Simulation summary

Task: estimate the r²SCAN result for NiCu2Al3 in Cmmm (on the lattice of PtCu2Al3) (remark: doubtful).
Answer: direction-averaged ω_p 6.737 eV